Rb2KNi3F9 in P4/mmm / DFT-r2SCAN (remark: another spin order may be lower) / net magnetic moment per f.u. 2.01 Bohr magnetons
orthorhombic Sc₂W₃Si₄ in Pnma / DFT-r2SCAN / net magnetic moment per f.u. 0.00 Bohr magnetons